| compound | symmetry | method | result |
|---|---|---|---|
| Y$_2$Ir$_2$Zn$_{15}$ | R-3m | DFT (r2SCAN) | interband contribution to ε$_2$ at 3 eV 11; interband contribution to ε$_2$ at 5 eV 7.7 |
| ScZrCoRu | F-43m | DFT (r2SCAN) | interband contribution to ε$_2$ at 0.5 eV 20; interband contribution to ε$_2$ at 0.75 eV 35; interband contribution to ε$_2$ at 1 eV 25; interband contribution to ε$_2$ at 1.25 eV 22; interband contribution to ε$_2$ at 1.5 eV 22; interband contribution to ε$_2$ at 2 eV 21 |
| ordered Ba$_{0.4}$Ca$_{0.6}$AlSi | P-6m2 | DFT (r2SCAN) | interband contribution to ε$_2$ at 3 eV 13; interband contribution to ε$_2$ at 5 eV 6.6 |
| YSnSe | I4/mmm | r2SCAN+rVV10 | interband contribution to ε$_2$ at 3 eV 15; interband contribution to ε$_2$ at 5 eV 8.5 |
| Y$_2$PdIn | P4/mmm | DFT (r2SCAN) | interband contribution to ε$_2$ at 3 eV 9.6; interband contribution to ε$_2$ at 5 eV 7.2 |
| YGa$_2$Sn$_2$ | Cmcm | DFT (r2SCAN) | interband contribution to ε$_2$ at 0.5 eV 159; interband contribution to ε$_2$ at 0.75 eV 100; interband contribution to ε$_2$ at 1 eV 67; interband contribution to ε$_2$ at 1.25 eV 53; interband contribution to ε$_2$ at 1.5 eV 42; interband contribution to ε$_2$ at 2 eV 29 |
| ZnAl$_5$ | Amm2 | DFT (r2SCAN) | interband contribution to ε$_2$ at 0.5 eV 173; interband contribution to ε$_2$ at 0.75 eV 102; interband contribution to ε$_2$ at 1 eV 113; interband contribution to ε$_2$ at 1.25 eV 57; interband contribution to ε$_2$ at 1.5 eV 38; interband contribution to ε$_2$ at 2 eV 15 |
| NbV8W3 | P3m1 | DFT (r2SCAN) | interband contribution to ε$_2$ at 3 eV 21; interband contribution to ε$_2$ at 5 eV 18 |
| Ca$_3$Mg$_3$Zn$_2$ | P-62m | DFT (r2SCAN) | interband contribution to ε$_2$ at 0.5 eV 96; interband contribution to ε$_2$ at 0.75 eV 40; interband contribution to ε$_2$ at 1 eV 25; interband contribution to ε$_2$ at 1.25 eV 21; interband contribution to ε$_2$ at 1.5 eV 15; interband contribution to ε$_2$ at 2 eV 7.2 |
| Cu$_3$RuS$_4$ | I-42m | DFT (r2SCAN) | interband contribution to ε$_2$ at 3 eV 3.7; interband contribution to ε$_2$ at 5 eV 2.2 |
| Y2NiGaGe5 | Amm2 | DFT (r2SCAN) | interband contribution to ε$_2$ at 0.5 eV 58; interband contribution to ε$_2$ at 0.75 eV 47; interband contribution to ε$_2$ at 1 eV 42; interband contribution to ε$_2$ at 1.25 eV 31; interband contribution to ε$_2$ at 1.5 eV 23; interband contribution to ε$_2$ at 2 eV 17 |
| Y$_2$RuRh | P4/mmm | DFT (r2SCAN) | interband contribution to ε$_2$ at 3 eV 9.1; interband contribution to ε$_2$ at 5 eV 10 |